1. CuPtRuTi (space group Pmmm): r2SCAN Cu 3d PDOS per atom integrated over occupied states 9.6, DOS-weighted average of E − EF over occupied Cu 3d states -2.99 eV
2. Tl₂Pt (space group I4/mcm): r2SCAN Pt 5d PDOS per atom integrated over occupied states 9.0, DOS-weighted average of E − EF over occupied Pt 5d states -3.00 eV, Tl 6s PDOS per atom integrated over occupied states 1.4, DOS-weighted average of E − EF over occupied Tl 6s states -6.15 eV, Tl 6p PDOS per atom integrated over occupied states 1.6, DOS-weighted average of E − EF over occupied Tl 6p states -3.99 eV
3. La2AgAl7 (space group P-4m2): r2SCAN La 5d PDOS per atom integrated over occupied states 2.3, DOS-weighted average of E − EF over occupied La 5d states -2.42 eV, La 4f PDOS per atom integrated over occupied states 0.2, DOS-weighted average of E − EF over occupied La 4f states -1.68 eV, Ag 4d PDOS per atom integrated over occupied states 9.7, DOS-weighted average of E − EF over occupied Ag 4d states -5.76 eV
4. Au₂SrGe (space group Cmcm): r2SCAN Au 5d PDOS per atom integrated over occupied states 9.7, DOS-weighted average of E − EF over occupied Au 5d states -4.69 eV, Ge 4s PDOS per atom integrated over occupied states 1.7, DOS-weighted average of E − EF over occupied Ge 4s states -8.48 eV, Ge 4p PDOS per atom integrated over occupied states 3.3, DOS-weighted average of E − EF over occupied Ge 4p states -3.19 eV
5. alunite (KAl₃S₂O₁₄H₆): r2SCAN K 3p PDOS per atom integrated over occupied states 6.0, band center ε_3p − E_VBM of occupied K states -10.43 eV, Al 3p PDOS per atom integrated over occupied states 0.8, band center ε_3p − E_VBM of occupied Al states -4.81 eV, H 1s PDOS per atom integrated over occupied states 0.3, band center ε_1s − E_VBM of occupied H states -5.67 eV
6. CrNa₂H₂F₈ (space group C2/m): r²SCAN+U Cr 3d PDOS per atom integrated over occupied states 3.7, band center ε_3d − E_VBM of occupied Cr states -3.17 eV, H 1s PDOS per atom integrated over occupied states 0.3, band center ε_1s − E_VBM of occupied H states -6.53 eV, F 2p PDOS per atom integrated over occupied states 5.6, band center ε_2p − E_VBM of occupied F states -2.90 eV
7. PtNi₄V (space group P2₁/m): r2SCAN V 3d PDOS per atom integrated over occupied states 3.9, DOS-weighted average of E − EF over occupied V 3d states -2.50 eV, Ni 3d PDOS per atom integrated over occupied states 8.8, DOS-weighted average of E − EF over occupied Ni 3d states -2.04 eV, Pt 5d PDOS per atom integrated over occupied states 9.0, DOS-weighted average of E − EF over occupied Pt 5d states -4.22 eV
8. Al₃Cu₅ (space group Cmmm): r2SCAN Cu 3d PDOS per atom integrated over occupied states 9.7, DOS-weighted average of E − EF over occupied Cu 3d states -3.94 eV, Al 3p PDOS per atom integrated over occupied states 2.7, DOS-weighted average of E − EF over occupied Al 3p states -4.39 eV
9. InPt₆Pd (space group P4/mmm): r2SCAN In 5p PDOS per atom integrated over occupied states 2.1, DOS-weighted average of E − EF over occupied In 5p states -4.83 eV
10. C16H16N2O5Zn (space group P-1): r²SCAN+rVV10 C 2p PDOS per atom integrated over occupied states 2.7, band center ε_2p − E_VBM of occupied C states -4.56 eV, O 2p PDOS per atom integrated over occupied states 4.8, band center ε_2p − E_VBM of occupied O states -2.62 eV
11. LaLi₃Te₃ (space group R3̄): r²SCAN+rVV10 La 5d PDOS per atom integrated over occupied states 1.9, La 4f PDOS per atom integrated over occupied states 0.2, band center ε_4f − E_VBM of occupied La states -0.78 eV, Te 5s PDOS per atom integrated over occupied states 1.7, band center ε_5s − E_VBM of occupied Te states -9.77 eV, Te 5p PDOS per atom integrated over occupied states 5.0
12. Ga₂Zn₅ (space group Ibam): r2SCAN Zn 3d PDOS per atom integrated over occupied states 10, DOS-weighted average of E − EF over occupied Zn 3d states -7.78 eV, Ga 4s PDOS per atom integrated over occupied states 1.5, DOS-weighted average of E − EF over occupied Ga 4s states -5.81 eV, Ga 4p PDOS per atom integrated over occupied states 2.7, DOS-weighted average of E − EF over occupied Ga 4p states -4.05 eV
13. Sn₃Ru₄Nb (space group I4/mmm): r2SCAN Sn 5p PDOS per atom integrated over occupied states 2.5, DOS-weighted average of E − EF over occupied Sn 5p states -4.83 eV
14. C36 HfZn2 (space group P63/mmc): r2SCAN Hf 5d PDOS per atom integrated over occupied states 3.6, DOS-weighted average of E − EF over occupied Hf 5d states -1.81 eV, Zn 3d PDOS per atom integrated over occupied states 9.9, DOS-weighted average of E − EF over occupied Zn 3d states -7.46 eV
15. CaGe₃S₄ (space group Pm): r²SCAN+rVV10 Ge 4s PDOS per atom integrated over occupied states 1.8, band center ε_4s − E_VBM of occupied Ge states -7.16 eV, Ge 4p PDOS per atom integrated over occupied states 2.0, S 3p PDOS per atom integrated over occupied states 4.7, band center ε_3p − E_VBM of occupied S states -3.42 eV
16. La₄SiBi₂ (space group I4̄2d): r²SCAN+rVV10 Bi 6s PDOS per atom integrated over occupied states 1.6, DOS-weighted average of E − EF over occupied Bi 6s states -10.84 eV, Bi 6p PDOS per atom integrated over occupied states 3.6, DOS-weighted average of E − EF over occupied Bi 6p states -2.42 eV
17. Ti₃MnTe₆ (space group R3̄): r2SCAN Mn 3d PDOS per atom integrated over occupied states 5.5, DOS-weighted average of E − EF over occupied Mn 3d states -3.60 eV, Ti 3d PDOS per atom integrated over occupied states 2.8, DOS-weighted average of E − EF over occupied Ti 3d states -2.19 eV, Te 5s PDOS per atom integrated over occupied states 1.8, DOS-weighted average of E − EF over occupied Te 5s states -11.49 eV